DFT results

compound, functional, remark, valence offset (film less substrate) [eV], conduction offset (film less substrate) [eV]
Fm-3m NaF(100)/Pm-3m KZnF3(100) heterostructure, r²SCAN+rVV10 with HSE06 band edges, -, -0.957, 1.50
"F-43m InP(111)A/F-43m AlSb(111)B heterostructure, fit 3", r²SCAN+rVV10 with dielectric-dependent hybrid r²SCAN band edges, not checked against measurements, -0.61, -0.75